Simulation summary

I4/mcm Zr2Ni(211) on P4/mmm MnPt(110) by r²SCAN+rVV10 -> work of interfacial separation 4.24 J/m², shortest distance across the interface 2.39 Å, work function of the film minus that of the substrate -0.61 eV
Ag2GaAlTe4 [I-4] by r²SCAN+rVV10 -> ratio of bulk modulus to shear modulus 2.88, longitudinal sound velocity 3.58 km/s, S-wave velocity VS 1.74 km/s, vm 1.96 km/s, Debye temperature TD 187 K, κph,min 0.41 W/m-K
cesium palladium arsenide Cs2PdAs2 [Cmcm], electrons in the conduction band by r²SCAN+SOC (remark: The undoped crystal's own electrons and holes change the coefficient by 10 μV/K or more up to 10¹⁹ per cm³ at 900 K, and the second set's often at heavier doping and lower temperature too. Those values hang on the gap, and on giving electrons and holes the same relaxation time. r2SCAN usually makes a gap too narrow. HSE06 gives these bands a gap of 1.40 eV) -> S (900 K, doping 1e+18 cm⁻³) -400 μV K⁻¹, S (900 K, doping 1e+19 cm⁻³) -519 μV K⁻¹, S (900 K, doping 1e+20 cm⁻³) -332 μV K⁻¹, S (900 K, doping 1e+21 cm⁻³) -141 μV K⁻¹
C30H46 [P-1] by r²SCAN+rVV10 -> ratio of bulk modulus to shear modulus 1.84, longitudinal sound velocity 4.19 km/s, S-wave velocity VS 2.35 km/s, vm 2.62 km/s, Debye temperature TD 396 K, κph,min 1.3 W/m-K
MnYTeO6 [C2/c] by r²SCAN+U -> mean combined spin moment of each Mn atom and the polarization it induces 4 μB
sodium cerium neptunium sulfide Na2Ce2NpS6 [C2/m] by r²SCAN+rVV10 -> CBM effective mass 19.00 mₑ
TiSiO4 (titanium orthosilicate) [F-43m], (001)-plane biaxial strain: +1.5% by rigid-ion Morse (force field) -> V/N 20.2 Å3/atom
Mg-Pd-Au compound Mg2Pd2Au3 [C2/m] by DFT-r2SCAN -> shortest Mg–Pd distance 2.75 Å, distance between nearest gold atoms 2.81 Å, shortest Mg–Au distance 2.82 Å
Al3GaP2As2 [Amm2], under 2 GPa by TM -> calculated E_gap 1.18 eV
Cu2ZnGeTeS3 [Cm], Rh on Cu's site by r²SCAN, against HSE06's band edges -> donor depth below Ec 0.64 eV, deepest defect level measured from the nearest band edge 0.49 eV, peak emission energy Eem of the defect 0.51 eV
Na2Ag2CaCl6 [C2/m] by r²SCAN+rVV10 -> energy above hull (E_hull) 29 meV/atom, atomization energy per atom 3.46 eV per atom, crystal density 3.35 g/cm^3
RuSbP [Pmn21] by DFT-r2SCAN -> heat of formation -0.43 eV per atom
Y4SnPS2 [P2/m] by DFT-r2SCAN -> Vzz at the Sn nucleus 3.13 ×10²¹ V/m², ηQ(Sn) 0.14, Vzz at the P nucleus 1.12 ×10²¹ V/m², ηQ(P) 0.40
In5Bi3 [I4/mcm] by r²SCAN+rVV10 -> ρ × λ (worst axis) 20.0 ×10⁻¹⁶ Ω m²
Ag9Al5Ga [R3] by r²SCAN+rVV10 -> heat of formation 0.03 eV per atom
C9H17B9FeO2 [P-1] by r²SCAN+SOC -> valence-band spin splitting Δv 0.00 meV, valence-band spin-splitting coefficient α 0.00 eV Å, conduction-band spin splitting 0.00 meV, CB spin-splitting coefficient α 0.00 eV Å
calcium yttrium rhodium antimonide Ca2YRh4Sb3 [P-4m2] by DFT-r2SCAN -> reflectance at 450 nm 43 %, reflectance at 550 nm 43 %, reflectance at 633 nm 50 %, reflectance at 650 nm 50 %
HfGeSe4 [I41/a], ε_[100] = +1.2%, uniaxial by DFT-PBEsol -> lowest zone-center optical phonon frequency (negative if imaginary) 49.95 1/cm
AuLaSTe [R-3m] by rVV10 (remark: without LO-TO splitting) -> top zone-centre optical mode 240 1/cm
Ta-Cr-Ga compound TaCr4Ga [F-43m] by DFT-r2SCAN -> heat of formation 0.16 eV per atom
potassium thallium gallium fluoride K2TlGaF6 [R-3] by DFT-r2SCAN -> electron effective mass mn* (density of states) 1.2 mₑ, conduction band effective density of states Nc at 300 K 3.3e+19 per cm³, energy separation to the next conduction band 1.57 eV, effective mass of holes 2.8 mₑ, effective hole mass for density of states calculations 7.4 mₑ, VB effective density of states at 300 K 5e+20 per cm³
(1 0 1)-oriented Ga24Si5CO48 surface [P2/m] by DFT-r2SCAN -> surface energy per unit area 1.09 J/m²
lithium tin osmium oxide Li4SnOsO6 [C2] by DFT-r2SCAN -> energy above hull (E_hull) 67 meV/atom, atomization energy per atom 4.71 eV per atom, crystal density 6.19 g/cm^3
MoWTe2Se2 [P3m1] by r²SCAN+rVV10 -> per-atom electron population of the occupied Te(5p) states 4.1, Te 5p-band center vs. VBM (occupied states) -3.27 eV, per-atom electron population of the occupied Se(4p) states 4.2, Se 4p-band center vs. VBM (occupied states) -3.90 eV
ordered GeSe0.5S0.5 [P21/m], S/Se site exchange, charge: 0 by r²SCAN+rVV10 -> total energy change on exchanging the positions of two nearby atoms -0.02 eV
Re8Ca4SrBa3O24 [P1] by DFT-HSE06 -> crystal density 5.62 g/cm^3, formation energy with respect to competing phases 86 meV/atom
fayalite (iron(II) orthosilicate) by r²SCAN+U -> logarithmic derivative of the magnetic moment with respect to volume 0.06, bulk modulus under hydrostatic loading 136 GPa [experiment: bulk modulus 138 GPa (α, 298 K, adiabatic)]
lead rhodium oxide PbRh3O6 [Cmmm] by DFT-r2SCAN -> total spin mag. moment incl. SO coupling 0.27 μB per formula unit
Ru-Ag-Cu compound Ru2AgCu4 [R3m], (0001)-plane biaxial strain: +0.75% by PET-OMAD-S (machine-learned potential) -> strain energy 1.736 meV/atom, average in-plane stress (σxx + σyy)/2 (tensile > 0) 2.822 GPa
rhombohedral lanthanum oxide fluoride [R-3m], T = 300 K by DFT-r2SCAN -> ω at 50% κph accumulation (100 nm grains) 95 1/cm, ω at 90% κph accumulation (100 nm grains) 225 1/cm
Y5Si3/Si(001) Schottky contact, with segregated In by DFT-r2SCAN -> γ_int 0.24 J/m²
MgGeTeO6 [P-31c], Te vacancy defect (Vac_Te) by r²SCAN with HSE06 band edges (remark: further charges may be stable) -> (−3/−4) CTL above the VBM 4.62 eV, (−3/−4) CTL below the CBM 0.11 eV